Simulation summary

## HfSe3 in P21/m
optB86b-vdW results
magnetic moment: 0.00 μB/formula unit

## CrFrSe<sub>2</sub> in R-3m
DFT-HSE06 results
remark: another spin order may be lower
magnetic moment: 3.0 μB/formula unit

## CrHf<sub>5</sub>N<sub>6</sub> in C2/m
DFT-r2SCAN results
remark: not the ground state; doubtful: the run may have ended in a false, metastable or unconverged electronic or spin state
magnetic moment: 0.00 μB/formula unit

## ScMg6AlB4 in P-6m2
DFT-r2SCAN results
magnetic moment: 0.00 μB/formula unit

## InAgSiSe<sub>4</sub> in I-4
r²SCAN+rVV10 results
magnetic moment: 0.00 μB/formula unit

## Ni<sub>4</sub>Ge<sub>3</sub>Si in P2<sub>1</sub>/m
DFT-r2SCAN results
magnetic moment: 0.00 μB/formula unit

## MnFeCoNi5 in Amm2
DFT (LDA) results
remark: another spin order may be lower
magnetic moment: 9.97 μB/formula unit

## LiSrYS3 in C2/m
DFT-r2SCAN results
magnetic moment: 0.00 μB/formula unit

## EuY₂UN₄ in P2₁/m
DFT-r2SCAN results
magnetic moment: 8.38 μB/formula unit

## Nb<sub>2</sub>BaKO<sub>6</sub> in Fm-3m
DFT-r2SCAN results
magnetic moment: 0.00 μB/formula unit

## SnCo<sub>2</sub>Sc<sub>2</sub> in Immm
DFT-r2SCAN results
magnetic moment: 1.10 μB/formula unit

## CeIrSi3 in I4mm
DFT-r2SCAN results
magnetic moment: 0.00 μB/formula unit

## Zn<sub>2</sub>Co<sub>2</sub>AgAu<sub>2</sub> in C2/m
PBEsol+SOC results
remark: another spin order may be lower
magnetic moment: 2.97 μB/formula unit

## Tb2Ge2O7 in C2/m
DFT-r2SCAN results
remark: 4f moments left out
magnetic moment: 0.00 μB/formula unit

## VAsO<sub>4</sub> in P2<sub>1</sub>2<sub>1</sub>2
r²SCAN+U results
magnetic moment: 0.00 μB/formula unit

## Sn<sub>4</sub>NiLi in I4/mcm
DFT-PBE results
magnetic moment: 0.00 μB/formula unit

## Sn<sub>7</sub>Co<sub>3</sub> in Im-3m
DFT-r2SCAN results
magnetic moment: 0.00 μB/formula unit

## Sc<sub>2</sub>MnO<sub>4</sub> in Fd-3m
r²SCAN+U results
magnetic moment: 0.00 μB/formula unit

## Cr<sub>2</sub>CuBiO<sub>6</sub> in P1
DFT-r2SCAN results
magnetic moment: 4.0 μB/formula unit

## ZnNi4Mn7F24 in P312
r²SCAN+U results
magnetic moment: 27.0 μB/formula unit

## GaNi<sub>2</sub>O<sub>4</sub> in Imma
r²SCAN+U results
magnetic moment: 1.00 μB/formula unit

## β-AlNa<sub>3</sub>F<sub>6</sub> in Fm-3m
DFT-PBE results
magnetic moment: 0.00 μB/formula unit

## Se<sub>2</sub>S<sub>10</sub> in Pnnm
r²SCAN+rVV10 results
magnetic moment: 0.00 μB/formula unit

## VTbO<sub>4</sub> in I4<sub>1</sub>/amd
SCAN results
remark: other calculations of this phase find no net moment
magnetic moment: 6.0 μB/formula unit

## Al<sub>4</sub>Ru<sub>5</sub>Cr in P4/mmm
DFT-r2SCAN results
remark: other calculations of this phase find no net moment
magnetic moment: 1.09 μB/formula unit

## AgLa<sub>3</sub>GeS<sub>7</sub> in P6<sub>3</sub>
r²SCANh results
magnetic moment: 0.00 μB/formula unit

## Zn<sub>2</sub>CuTi<sub>3</sub> in P4mm
DFT (LDA) results
magnetic moment: 0.00 μB/formula unit

## PuOs2 in Fd-3m
LDA (VWN) results
magnetic moment: 4.28 μB/formula unit

## Cr<sub>2</sub>GeC MAX phase
vdW-DF-cx results
remark: in its own antiferromagnetic order
magnetic moment: 0.00 μB/formula unit

## Cu<sub>3</sub>Ba<sub>2</sub>O<sub>4</sub>Cl<sub>2</sub> in I4/mmm
LAK results
magnetic moment: 1.00 μB/formula unit

## NpMgSr<sub>2</sub>O<sub>6</sub> in P2<sub>1</sub>/c
r²SCAN+U results
magnetic moment: 0.00 μB/formula unit

## Ti<sub>2</sub>Hf<sub>7</sub>P in P-6m2
DFT-r2SCAN results
magnetic moment: 0.00 μB/formula unit